cubic Zn<sub>5</sub>Ni<sub>8</sub>Ti<sub>3</sub> (space group Pm-3m, No. 221) by DFT (r2SCAN) -> shear modulus 50.1 GPa, modulus of elasticity in tension 137 GPa